BaAu2Te2 [I41/amd], holes | r2SCAN + spin-orbit coupling | thermopower at 900 K for a doping level of 1e+18 cm⁻³ 644 μV K⁻¹ | thermopower at 900 K for a doping level of 1e+19 cm⁻³ 452 μV K⁻¹ | thermopower at 900 K for a doping level of 1e+20 cm⁻³ 260 μV K⁻¹ | thermopower at 900 K for a doping level of 1e+21 cm⁻³ 96 μV K⁻¹
CdZn3Se4 [P-4m2], conduction electrons | HSE06 + spin-orbit coupling | thermopower at 900 K for a doping level of 1e+18 cm⁻³ -382 μV K⁻¹ | thermopower at 900 K for a doping level of 1e+19 cm⁻³ -195 μV K⁻¹ | thermopower at 900 K for a doping level of 1e+20 cm⁻³ -66 μV K⁻¹
KZn2(BO3)Cl2 [R32], electrons | r2SCAN + spin-orbit coupling | thermopower at 900 K for a doping level of 1e+18 cm⁻³ -549 μV K⁻¹ | thermopower at 900 K for a doping level of 1e+19 cm⁻³ -352 μV K⁻¹ | thermopower at 900 K for a doping level of 1e+20 cm⁻³ -168 μV K⁻¹
K2BaMo2O8 [R-3m], electrons | HSE06 + spin-orbit coupling | thermopower at 900 K for a doping level of 1e+18 cm⁻³ -828 μV K⁻¹ | thermopower at 900 K for a doping level of 1e+19 cm⁻³ -629 μV K⁻¹ | thermopower at 900 K for a doping level of 1e+20 cm⁻³ -431 μV K⁻¹ | thermopower at 900 K for a doping level of 1e+21 cm⁻³ -235 μV K⁻¹
LiSmCu2P2 [P-3m1], positive charge carriers (holes) | r2SCAN + spin-orbit coupling (remark: The undoped crystal's own electrons and holes change the coefficient by 10 μV/K or more up to 10²¹ per cm³ at 300 K, up to 10²¹ at 600 K and up to 10²¹ at 900 K, and the second set's often at heavier doping and lower temperature too. Those values, of which some even have their sign reversed, hang on the overlap, and on giving electrons and holes the same relaxation time. r2SCAN can close a real gap. In the DFT code and without spin-orbit coupling, HSE06 gives these bands no gap) | thermopower at 900 K for a doping level of 1e+18 cm⁻³ -5 μV K⁻¹ | thermopower at 900 K for a doping level of 1e+19 cm⁻³ -5 μV K⁻¹ | thermopower at 900 K for a doping level of 1e+20 cm⁻³ -1 μV K⁻¹ | thermopower at 900 K for a doping level of 1e+21 cm⁻³ 35 μV K⁻¹
La2PdS3 [C2/c], conduction electrons | HSE06 + spin-orbit coupling | thermopower at 900 K for a doping level of 1e+18 cm⁻³ -512 μV K⁻¹ | thermopower at 900 K for a doping level of 1e+19 cm⁻³ -316 μV K⁻¹ | thermopower at 900 K for a doping level of 1e+20 cm⁻³ -143 μV K⁻¹
NaGaH3BP2O10 [C2/c], conduction electrons | HSE06 + spin-orbit coupling | thermopower at 900 K for a doping level of 1e+18 cm⁻³ -552 μV K⁻¹ | thermopower at 900 K for a doping level of 1e+19 cm⁻³ -355 μV K⁻¹ | thermopower at 900 K for a doping level of 1e+20 cm⁻³ -172 μV K⁻¹
SnWO4 [P21/c], holes | HSE06 + spin-orbit coupling | thermopower at 900 K for a doping level of 1e+18 cm⁻³ 754 μV K⁻¹ | thermopower at 900 K for a doping level of 1e+19 cm⁻³ 555 μV K⁻¹ | thermopower at 900 K for a doping level of 1e+20 cm⁻³ 357 μV K⁻¹ | thermopower at 900 K for a doping level of 1e+21 cm⁻³ 158 μV K⁻¹
Sb2OSeS [C2/m], electrons | r2SCAN + spin-orbit coupling | thermopower at 900 K for a doping level of 1e+18 cm⁻³ -613 μV K⁻¹ | thermopower at 900 K for a doping level of 1e+19 cm⁻³ -422 μV K⁻¹ | thermopower at 900 K for a doping level of 1e+20 cm⁻³ -229 μV K⁻¹ | thermopower at 900 K for a doping level of 1e+21 cm⁻³ -59 μV K⁻¹
SrLaMgNbO6 [I-4], holes | r2SCAN + spin-orbit coupling | thermopower at 900 K for a doping level of 1e+18 cm⁻³ 873 μV K⁻¹ | thermopower at 900 K for a doping level of 1e+19 cm⁻³ 675 μV K⁻¹ | thermopower at 900 K for a doping level of 1e+20 cm⁻³ 477 μV K⁻¹ | thermopower at 900 K for a doping level of 1e+21 cm⁻³ 281 μV K⁻¹
pyrite-type platinum diantimonide [Pa-3], positive charge carriers (holes) | HSE06 + spin-orbit coupling | thermopower at 900 K for a doping level of 1e+18 cm⁻³ 82 μV K⁻¹ | thermopower at 900 K for a doping level of 1e+19 cm⁻³ 98 μV K⁻¹ | thermopower at 900 K for a doping level of 1e+20 cm⁻³ 188 μV K⁻¹ | thermopower at 900 K for a doping level of 1e+21 cm⁻³ 107 μV K⁻¹
Ba2Bi2O2Se3 [C2/m], conduction electrons | r2SCAN + spin-orbit coupling (remark: The undoped crystal's own electrons and holes change the coefficient by 10 μV/K or more up to 10¹⁸ per cm³ at 900 K, and the second set's often at heavier doping and lower temperature too. Those values hang on the gap, and on giving electrons and holes the same relaxation time. r2SCAN usually makes a gap too narrow. HSE06 gives these bands a gap of 1.42 eV) | thermopower at 900 K for a doping level of 1e+18 cm⁻³ -646 μV K⁻¹ | thermopower at 900 K for a doping level of 1e+19 cm⁻³ -467 μV K⁻¹ | thermopower at 900 K for a doping level of 1e+20 cm⁻³ -268 μV K⁻¹ | thermopower at 900 K for a doping level of 1e+21 cm⁻³ -69 μV K⁻¹